SnGeClF3 [#198] was studied in DD-r2SCANH with spin-orbit coupling, where its DD-r²SCANH direct–fundamental gap difference Eg,dir − Eg equals 0.00 eV. chalcopyrite MgSiN2 [I-42d] was studied in HISS, where its minimum optical phonon frequency ω_min at the Γ point (imaginary modes negative) equals 307.0 cm^-1. Within PBEsol+DMFT, TaRhCoPt [#47] (uniaxial strain ∥ [001]: +1%, transverse dimensions constant) is found to have a largest long-lived d-shell local moment in the paramagnetic state of 0.401 μ_B, a largest unscreened (instantaneous) d-shell local moment of 1.494 μ_B and a quasiparticle mass enhancement 1/Z of 1.499. PtSnO4 [#109] (for T = 600 K) was studied in r²SCAN, where its lattice thermal conductivity along the a axis equals 7.3 W m-1 K-1, its b-axis lattice thermal conductivity equals 7.3 W m-1 K-1 and its lattice part of the thermal conductivity along c equals 10 W m-1 K-1. Within r2SCAN+U, CrVF6 [#148] (for T = 300 K) is found to have a grain-interior phonon thermal conductivity parallel to a at 100 nm grain size of 8.2 W m-1 K-1, a lattice thermal conductivity κL of an individual 100 nm crystallite along the b axis of 8.2 W m-1 K-1 and a lattice thermal conductivity along the c axis within a single 100 nm grain of 12 W m-1 K-1. Within HSE, the (P_Si–N_O) defect complex in ZrSiO4 (zirconium(IV) silicate) [#141] (remark: N_O–P_Si(+6) may not be converged; N_O(+5) can rearrange into a lower defect; N_O(+5) may not be converged; the host may rearrange around N_O(+5)) is found to have an Eb (positive means attraction) for EF at the VBM of -2.23 eV. Cs3Cu3As2 [R-3m] was studied in r2SCAN+rVV10, where its average electron effective mass equals 0.63 mₑ. Within r²SCAN, HfPt6In [#123] is found to have a computed electronic band gap Eg with SOC included of 0.00 eV. Within HSE, BaMo(PO4)2 [#12] is found to have a computed band gap Eg of 1.92 eV. Within r²SCAN, NbW4Ir5 [P4/mmm] is found to have an E_f of -0.35 eV per atom. Within r²SCAN, amorphous Ni70Pd30 (remark: a learned potential made the glass; some cells are partly ordered) is found to have a density d of 10.1 g cm⁻³. Ir4Zn2InSn [#123] was studied in r²SCAN, where its first-neighbor distance r(Ir–Sn) equals 2.69 Å, its first-neighbor distance r(Ir–Zn) equals 2.69 Å and its first-neighbor distance r(Ir–In) equals 2.72 Å.